DFT results

formula & symmetry & functional & remark & result \\
\hline
MnFePd & P3m1 & PBEsol & not the ground state & cell volume V 39.89 Å³; number of atoms in the cell 3 \\
Mn$_{3}$Nb$_{2}$Zr & I4/mmm, No. 139 & MACE-MPA-0 (machine-learned potential) & - & conventional cell volume 360.8 Å³; number of formula units Z 4 \\
C$_{5}$Ta$_{2}$Zr$_{3}$ & R-3m, No. 166 & r2SCAN & - & cell volume V (hexagonal axes, 30 atoms) 365.7 Å³ \\
AuBa$_{2}$Ir & P2$_{1}$/m, No. 11 & r2SCAN & - & cell volume 260.5 Å³; number of atoms in the cell 8; volume per atom 32.56 Å³ \\
AgAlTe$_{3}$Zn & Cm, No. 8 & HSE06 & - & unit cell volume 363.1 Å³; number of atoms in the cell 12 \\
MnNNi$_{2}$Sn & P4/mmm, No. 123 & HSEsol & - & cell volume (5 atoms) 59.38 Å³ \\
Fe$_{2}$MnO$_{6}$Tc & R3, No. 146 & r2SCAN+U & - & unit cell volume (hexagonal axes) 320.7 Å³; number of formula units Z 3 \\
FeO$_{8}$ScTa$_{2}$ & Imm2, No. 44 & PBE & - & cell volume 283.7 Å³; number of atoms in the cell 24 \\
AuCaSb & F-43m, No. 216 & r2SCAN & - & volume of the unit cell 309.8 Å³; number of atoms in the cell 12; volume per atom 25.82 Å³ \\
HfS$_{3}$ & Cmcm, No. 63 & rev-vdW-DF2 & - & unit-cell volume 329.7 Å³; number of formula units Z 4 \\
Pr3Ga3Ge2O10S3 & P-62c & PBE & - & unit cell volume (Z = 2) 672.8 Å³ \\
Bi$_{2}$OS$_{2}$ & P4/nmm, No. 129 & PBE+D3(BJ) & - & volume of the unit cell 215.7 Å³; number of atoms in the cell 10; volume per atom 21.57 Å³ \\
AlGe$_{2}$InO$_{7}$ & Imma, No. 74 & MACE-MPA-0 (machine-learned potential) & - & unit cell volume (44 atoms) 448.3 Å³ \\
Mo2PdSi3 & Amm2 & PBEsol & - & volume of the unit cell 166.4 Å³; number of atoms in the cell 12; volume per atom 13.87 Å³ \\
AgRbS$_{4}$Sm$_{2}$ & Cmcm, No. 63 & PBE & - & volume of the conventional unit cell 834.6 Å³; number of atoms in the cell 32 \\
AgLa$_{3}$O$_{5}$ & Pbcm, No. 57 & r2SCAN & - & cell volume 1357 Å³; number of atoms in the cell 72 \\
Mg4HgS5 & R3m & BLYP & - & unit cell volume (hexagonal axes, 30 atoms) 753.0 Å³ \\
TiMnRhCo & F-43m & AM05 & - & volume of the conventional unit cell 208.1 Å³; number of atoms in the cell 16 \\
Ge$_{4}$Ni$_{3}$Pt & Pmc2$_{1}$, No. 26 & SevenNet-0 (machine-learned potential) & - & unit cell volume (Z = 2) 230.2 Å³ \\
Ga$_{2}$O$_{6}$Sr$_{3}$ & I4/mmm, No. 139 & PBEsol & - & cell volume V 297.6 Å³; number of atoms in the cell 22; volume per atom 13.53 Å³ \\
GeI$_{4}$ & P2$_{1}$/c, No. 14 & r2SCAN+rVV10 & - & volume of the conventional unit cell 847.6 Å³; number of atoms in the cell 20 \\
Li2MgSn & Fm-3m & r2SCAN & - & unit cell volume 293.4 Å³; number of atoms in the cell 16 \\
AgCuIn$_{4}$Sn$_{4}$ & Amm2, No. 38 & r2SCAN & doubtful: it relaxed to a cell whose proportions differ from the given one's by over 8% & volume of the unit cell (Z = 2) 484.3 Å³; volume per atom 24.21 Å³ \\
ordered SnS$_{0.2}$Se$_{0.6}$Te$_{0.2}$ & I4mm, No. 107 & SOGGA11 & - & cell volume (20 atoms) 523.7 Å³; volume per atom 26.19 Å³ \\